First-principles data

aragonite CaCO3 (Pnma) by r²SCAN+D3 (remark: of the electrons alone, at long wavelengths) -> n 1.67, optical anisotropy Δn 0.160 [lab value: refractive index 1.62 (aragonite type, average over the principal directions), size of the birefringence 0.155 (aragonite, at 589 nm, biaxial, gamma minus alpha)]
NiTa2O6 (P4_2/mnm, tetragonal) by HSE06+D3 (remark: D3 may have made this false; of the electrons alone, at long wavelengths) -> n 2.19, optical anisotropy Δn 0.103
ceria (CeO2) by r²SCAN0 (remark: of the electrons alone, at long wavelengths) -> n 2.31, optical anisotropy Δn 0.000 [lab value: refractive index 2.404 (at 800 nm)]
Ba2ZnSi2O7 (C2/c) by B3LYP (remark: of the electrons alone, at long wavelengths) -> n 1.69, optical anisotropy Δn 0.0214
chalcopyrite ZnSiP2 by r²SCAN0 (remark: of the electrons alone, at long wavelengths) -> n 2.89, optical anisotropy Δn 0.00680 [lab value: refractive index 3.06 (at 900 nm, in the basal plane, 300 K), size of the birefringence 0.0065 (at 2066 nm, 77 K)]
NaCl-type NaBr, using the r2SCAN-rVV10 relaxed structure by DFT (r2SCAN) (remark: of the electrons alone, at long wavelengths) -> n 1.66, optical anisotropy Δn 0.000 [lab value: refractive index 1.641 (at 589 nm, 298 K)]
Ba2ZnWO6 (Fm-3m) by hybrid DFT (HSE06) (remark: of the electrons alone, at long wavelengths) -> n 2.08, optical anisotropy Δn 0.000
Sr5Nb4O15 (P-3c1), on the r2SCAN+D4 structure by DFT (r2SCAN) (remark: of the electrons alone, at long wavelengths) -> n 2.12, optical anisotropy Δn 0.139
BaDy2CuO5 (Pnma) by DFT (PBE) (remark: of the electrons alone, at long wavelengths) -> n 2.54, optical anisotropy Δn 0.519
Cr2Ti2O7 (P-1, triclinic) by HSE06, on the structure from r²SCAN+U, of the electrons alone, at long wavelengths -> n 2.315, optical anisotropy Δn 0.133
Mn5Ti4O18 (P-1) by PBEsol+U, of the electrons alone, at long wavelengths -> n 2.843, optical anisotropy Δn 0.501